ScTiFe2Re2 intermetallic (Imm2, No. 44) | DFT (LDA) (remark: another spin order may be lower) | net moment: 2.78 μB/formula unit
iridium cobalt germanide IrCoGe (P4/nmm, No. 129) | DFT (LDA) (remark: another spin order may be lower) | total spin moment: 1.08 μB/formula unit
Na2BeGeO4 (I-4, No. 82) | DFT-PBE | magnetic moment: 0.00 μB/formula unit
Ce2O2Te (I4/mmm, No. 139) | PBEsol+U | net magnetic moment: 2.00 μB/formula unit
SiNF (Pca2_1, No. 29) | DFT-r2SCAN | net magnetisation per formula unit: 0.00 μ_B
Zn2SbI (I-42d, No. 122) | r²SCAN+D4 | net moment: 0.00 μB/formula unit
ZnSbO3F (Pca21) | r²SCAN+rVV10 | net magnetisation per formula unit: 0.00 μ_B
CsTl4Bi2 intermetallic (P4_2/mnm, No. 136) | r²SCAN+rVV10 | magnetic moment: 0.00 μB/formula unit
ZrZn4 intermetallic (Fm-3m, No. 225) | revTPSS | magnetic moment: 0.00 μB/formula unit
cesium hafnium zirconium nitride CsHf3ZrN5 (P6_3mc, No. 186) | r²SCAN+rVV10 | magnetic moment per formula unit: 0.00 μB
HfZr2VN4 (Pmm2) | DFT-PBE (remark: another spin order may be lower) | net magnetisation: 1.42 μB per formula unit
RhCuSi (Pnma) | DFT-r2SCAN | total magnetic moment: 0.00 μB/formula unit
yttrium bismuth oxide Y3BiO7 (Cmcm, No. 63) | DFT-HSE06 | net magnetisation: 0.00 μB per formula unit
palladium tin germanide PdSnGe (Cmce, No. 64) | DFT-r2SCAN | net magnetisation per formula unit: 0.00 μ_B
copper tantalum sulfide Cu5Ta2S8 (I-42m, No. 121) | r²SCAN+rVV10 | total spin moment: 0.00 μB/formula unit
lutetium niobium oxide LuNbO3 (Pbcm, No. 57) | DFT-r2SCAN | magnetic moment per formula unit: 0.00 μB
Zn3Al6SiP4Se8 (P2, No. 3) | DFT-r2SCAN | total spin moment: 0.00 μB per formula unit
scandium cobalt tantalum oxide ScCo2TaO6 (R3, No. 146) | DFT-PBEsol (remark: doubtful: the cells may be in different spin or electronic states, so their differences needn't come from the stated change; another spin order may be lower) | total magnetic moment: 2.0 μB/formula unit
yttrium bismuth oxide YBi3O6 (Ia-3, No. 206) | DFT-r2SCAN | total magnetic moment: 0.00 μB per formula unit
MgMnRu4Ga2 intermetallic (P4/mmm, No. 123) | DFT-PBEsol (remark: other calculations of this phase find no net moment) | magnetic moment: 1.98 μB/formula unit
K2H2F3(HF2) (C2, No. 5) | DFT-r2SCAN | magnetic moment per formula unit: 0.00 μB
hafnium zirconium nitride Hf2ZrN2 (R-3m, No. 166) | DFT-r2SCAN | net moment: 0.00 μB/formula unit
CuMg8Zn6AlTe16 (I-42m) | DFT-r2SCAN | magnetic moment per formula unit: 0.00 μB
nickel hydride Ni2H (P-3m1, No. 164) | DFT-r2SCAN | magnetic moment per formula unit: 0.00 μB
MnCrOF2 (P2/m) | r²SCAN+U | net magnetisation per formula unit: 0.00 μ_B
CoPt3Cu4 intermetallic (P-1, No. 2) | HISS (remark: another spin order may be lower) | total spin moment: 2.39 μB/formula unit
strontium copper nitride Sr2CuN2 (I4/mmm, No. 139) | DFT-r2SCAN (remark: the magnetic order is undecided) | magnetic moment: 1.0 μB per formula unit
strontium ruthenium aluminum selenide Sr2RuAlSe6 (Fm-3m, No. 225) | PBEsol+SOC (remark: another spin order may be lower) | net moment per formula unit: 1.60 μB
PtBe8Sn3Si4As16 (I-4, No. 82) | DFT-r2SCAN | net moment: 0.00 μB/formula unit
Zr2NCl2 (P-3m1) | DFT-r2SCAN | magnetic moment per formula unit: 0.00 μB
chromium telluride Cr2Te3 (R-3, No. 148) | DFT-r2SCAN | magnetic moment: 6.07 μB/formula unit
SnNH (P2_13, No. 198) | vdW-DF3-opt2 | magnetic moment per formula unit: 0.00 μB